First-principles data

| Compound | Symmetry | System | Functional | PL band width W(300 K) for electron capture by the 0 state [eV] |
|---|---|---|---|---|
| BaBe2Si2O7 | Pmn2_1, #31 | Al substituting for Si | r2SCAN with HSE06 band edges | 0.78 |
| corundum-type Mg4Ta2O9 | - | Li substituting for Mg, Wyckoff position 4d (1/3, 2/3, 0.31) | r2SCAN with HSE06 band edges | 0.79 |